* ZrNiAl4 (#63): r²SCAN 400–700 nm absorption cross section per volume of a sphere in water in the small-particle limit 11 μm²/μm³, 700–1350 nm absorption cross section per volume of a sphere in water in the small-particle limit 4.3 μm²/μm³
* ScB2C2 (#55): r²SCAN 400–700 nm absorption cross section per volume of a sphere in water in the small-particle limit 19 μm²/μm³, 700–1350 nm absorption cross section per volume of a sphere in water in the small-particle limit 14 μm²/μm³